First-principles data

compound & space group & case & method & result \\
\hline
2H-AlN & - & (Si_Al–Be_Al) defect complex & r2SCAN & pair binding energy (positive = bound) for (Be_Al–Si_Al)⁺¹ from Be_Al⁰ + Si_Al⁺¹ 0.08 eV; pair binding energy (positive = bound) for (Be_Al–Si_Al)⁰ from Be_Al⁻¹ + Si_Al⁺¹ 0.63 eV \\
Tl2TcI4Br2 & C2/m, monoclinic & - & r2SCAN+rVV10 & electric field gradient V_zz at I 41.0 ×10²¹ V/m²; I quadrupolar asymmetry parameter η_Q 0.18; I NQCC (absolute value) 683 MHz; maximum iodine nuclear quadrupole resonance (NQR) frequency 203 MHz; electric field gradient V_zz at Br 29.0 ×10²¹ V/m²; Br quadrupolar asymmetry parameter η_Q 0.07 \\
potassium gadolinium telluride KGdTe2 & R-3m, rhombohedral & - & r2SCAN+rVV10 & magnetic moment per atom 0.00 μ_B/atom \\
V4WC4P & R-3m, rhombohedral & - & HSE06 & computed E_gap 0.00 eV \\